Calculated properties

Within LDA, CdZn4S4Se [I-4m2] is found to have a cell volume V (20 atoms) of 407.2 Å³.
Within r2SCAN, CaGaGeH [P3m1] is found to have a cell volume V (Z = 1) of 69.98 Å³ and a volume per atom of 17.49 Å³.
BaSe2 [C2/c] was studied in LDA, where its cell volume V (Z = 4) equals 371.1 Å³.
Within r2SCAN+D3, Pt2B [P63/mmc] is found to have a cell volume V (6 atoms) of 75.60 Å³.
Within HISS, Ag4Ti2S2Te3Se [P1] is found to have a cell volume V (12 atoms) of 328.7 Å³.
Within r2SCAN, CaIn2O4 [Cmcm] is found to have a cell volume V of 354.0 Å³ and a number of formula units Z of 4.
Within PET-OMAD-S (machine-learned potential), Au2CdSiTe4 [I-42m] is found to have a cell volume V of 485.8 Å³ and a number of atoms in the cell of 16.
ordered Cd0.5Zn0.5S [Cm] was studied in Stillinger-Weber (force field), where its cell volume V (16 atoms) equals 355.1 Å³.